Computed values

When Ca4TiN4 [P-1] is calculated with DFT (PBEsol), the conventional cell volume is 276.2 Å³ and the number of formula units Z is 2.
We ran r²SCAN+D3(BJ) on Zr₂SSeTe₂ [#156] and found that its cell volume V is 165.1 Å³ and its number of formula units Z is 1.
We ran DFT (PBE) on BaSn₅ [#191] and found that its volume of the unit cell is 184.8 Å³ and its number of atoms in the cell is 6.
We ran r²SCAN+rVV10 on NaLaIn₂Cl₆ [#146] and found that its volume of the conventional unit cell (hexagonal axes, Z = 3) is 910.5 Å³ and its volume per atom is 30.35 Å³.
We ran r2SCAN meta-GGA on Cs2CdSn3Se8 [P212121] and found that its cell volume V (Z = 4) is 1984 Å³.
When V₄NbC₄ [#87] is calculated with GFN1-xTB (tight binding), the unit cell volume (18 atoms) is 167.8 Å³ and the volume per atom is 9.321 Å³.
When Mn₂TaSe₆ [#12] is calculated with r²SCAN+rVV10, the unit cell volume (Z = 2) is 394.6 Å³ and the volume per atom is 21.92 Å³.
When Hf₃ZrO₈ [#115] is calculated with MACE-MPA-0 (machine-learned potential), the conventional cell volume is 136.8 Å³ and the number of formula units Z is 1.
When Ba₂SbVO₆ [#6] is calculated with DFT (PBEsol), the cell volume V is 174.6 Å³ and the number of formula units Z is 1.
We ran HSE06 hybrid DFT on NH₄At [#215] and found that its unit cell volume (Z = 1) is 88.88 Å³ and its volume per atom is 14.81 Å³.
We ran rVV10 on LiS₈ [#2] and found that its cell volume V (Z = 1) is 193.7 Å³ and its volume per atom is 21.53 Å³.
When SiGe₃C [#44] is calculated with DFT (PBEsol), the unit cell volume is 345.9 Å³, the number of atoms in the cell is 20 and the volume per atom is 17.29 Å³.
We ran DFT-LDA on GeSi3C3Sn [P3m1] and found that its cell volume V is 109.7 Å³, its number of formula units Z is 1 and its volume per atom is 13.71 Å³.
We ran r²SCAN+D3(BJ) on CsKLi₂Te₂ [#99] and found that its unit cell volume is 194.9 Å³ and its number of formula units Z is 1.
We ran r²SCAN+rVV10 on TlBiTe2 [P63/mmc] and found that its unit cell volume is 279.3 Å³ and its number of atoms in the cell is 8.
We ran GFN1-xTB (tight binding) on silver(I) chloride [#186] and found that its unit cell volume is 110.7 Å³ and its number of atoms in the cell is 4.
When hafnium diselenide [#62] is calculated with r2SCAN meta-GGA, the volume of the conventional unit cell (12 atoms) is 251.5 Å³ and the volume per atom is 20.96 Å³.
When InGa₃N₂As₂ [#156] is calculated with LAK, the volume of the unit cell is 148.9 Å³, the number of formula units Z is 1 and the volume per atom is 18.62 Å³.
We ran r²SCAN+rVV10 on TiSb3S8 [R-3m] and found that its unit cell volume (hexagonal axes) is 823.0 Å³, its number of atoms in the cell is 36 and its volume per atom is 22.86 Å³.
We ran BLYP on MoPt₄ [#87] and found that its volume of the unit cell is 164.6 Å³ and its number of formula units Z is 2.
We ran DFT (PBEsol) on BaAl2SnO6 [P4/mmm] and found that its unit cell volume is 106.6 Å³ and its number of formula units Z is 1.
We ran PET-OMAD-S (machine-learned potential) on tellurium [#5] and found that its unit cell volume (6 atoms) is 190.9 Å³.
We ran r2SCAN meta-GGA on CoNi₃H₄ [#221] and found that its unit cell volume is 51.12 Å³ and its number of formula units Z is 1.
We ran DFT-LDA on V₆Al₂C [#71] and found that its conventional cell volume is 222.6 Å³ and its number of formula units Z is 2.